- CsBiSSe (space group R3m, #160): HSE06 conventional cell volume (hexagonal axes) 387.3 Å³, number of atoms in the cell 12
- MgP2 (space group Pa-3, #205): r²SCAN unit cell volume 255.0 Å³, number of atoms in the cell 12